We ran PBE on PbSnSe2 (space group R-3m, #166) and found that its unit-cell volume (hexagonal axes) is 351.7 Å³ and its number of formula units Z is 3. We ran r2SCAN on Cs2CuSbSe4 (space group Fddd, #70) and found that its unit-cell volume is 2248 Å³ and its number of atoms in the cell is 64.